First-principles data

crystal, space group, case, method, result
Rb3Sn2(SO4)2Cl3, "C2/m, monoclinic", -, r²SCAN, mean on site force constant (Rb) 31 N/m; mean on site force constant (Sn) 121 N/m; mean on site force constant (S) 1214 N/m; mean on site force constant (Cl) 41 N/m; mean on site force constant (O) 347 N/m
C3I3P3, "R-3c, rhombohedral", at p = 3 GPa, HSE06+D3, theoretical smallest direct gap 1.822 eV; hole mass (harmonic mean over directions) 0.993 m_e